Computed values

With LDA, we obtain for the rhodium overlayer separated from the (110) surface of GaP by 2 planes of BeTe a log10 of the gap-state density at midgap of 13.48 per eV and cm², an ideal work of adhesion of 1.52 J/m2 and a pinning parameter S of 0.31.